Calculated properties

mBEEF predicts that WSTe [F4̄3m, #216] has a cell volume of 1075 Å³ and a number of formula units Z of 16.
PET-OMat-S (machine-learned potential) gives TlBiW₂O₆ [Pmm2, #25] a conventional cell volume of 142.8 Å³, a number of atoms in the cell of 10 and a volume per atom of 14.28 Å³.
DFT-PBEsol predicts that BaAl₂TiO₆ [P4/mmm, #123] has a conventional cell volume of 102.1 Å³, a number of atoms in the cell of 10 and a volume per atom of 10.21 Å³.
DFT-PBEsol gives ThSi2-type yttrium disilicide a unit cell volume of 224.5 Å³ and a number of atoms in the cell of 12.
r²SCAN+rVV10 predicts that Na₃BaBiO₅ [C2/m, #12] has a unit cell volume (Z = 4) of 623.6 Å³.
DFT-r2SCAN predicts that Pr2ZnO4 [C2/m] has a unit cell volume of 436.0 Å³ and a number of atoms in the cell of 28.
DFT-PBEsol predicts that Li₂Ca₃Al₇ [R3̄m, #166] has a volume of the unit cell (hexagonal axes, Z = 3) of 717.1 Å³ and a volume per atom of 19.92 Å³.
DFT-PBEsol gives Cd₆SnS₃Se₄ [Cm, #8] a unit cell volume (Z = 2) of 608.9 Å³.
DFT-PBEsol predicts that Ag₂SnBr₄Cl₂ [I4/mmm, #139] has a unit-cell volume (Z = 2) of 464.7 Å³.
DFT (LDA) predicts that NbTaCSi [Pmm2, #25] has a cell volume (Z = 1) of 56.11 Å³ and a volume per atom of 14.03 Å³.
PET-OMat-S (machine-learned potential) gives InSb [P42/mnm] a volume of the conventional unit cell (Z = 4) of 309.4 Å³.
SevenNet-0 (machine-learned potential) predicts that In₄AlP₄As [Cm, #8] has a unit cell volume of 513.7 Å³ and a number of atoms in the cell of 20.